First-principles data

Compound; Symmetry; Theory; Result
TiSi3C4; No. 115; PET-MAD-S 1.6 (machine-learned potential); unit cell volume (8 atoms) 88.10 Å³
Hf2STe3; No. 164; MACE-MPA-0+D3(BJ) (machine-learned potential); "unit cell volume 329.8 Å³; number of formula units Z 2"
Cs2YCuBr6; No. 225; r2SCAN meta-GGA; "unit cell volume (Z = 4) 1322 Å³; volume per atom 33.04 Å³"
Y4SnS2; No. 63; r2SCAN+rVV10; "unit cell volume 694.1 Å³; number of formula units Z 4"
SnH4; I-43m; DFT-LDA; unit cell volume (10 atoms) 139.6 Å³
In2Ga2P3As; No. 35; GFN1-xTB (tight binding); unit cell volume (16 atoms) 387.1 Å³
Mo2TaSi3; No. 38; DFT (PBEsol); "unit cell volume (12 atoms) 174.0 Å³; volume per atom 14.50 Å³"
BaSrZn; No. 129; r2SCAN+rVV10; "unit cell volume 236.1 Å³; number of atoms in the cell 6; volume per atom 39.35 Å³"